DFT results

WC run on GeNi2O4 in Fd-3m, no. 227 finished: conventional cell volume = 555.9 Å³, number of atoms in the cell = 56
DFT-r2SCAN run on ordered GaP0.5As0.5 in P-4m2, no. 115 finished: conventional cell volume = 171.7 Å³, number of atoms in the cell = 8, volume per atom = 21.46 Å³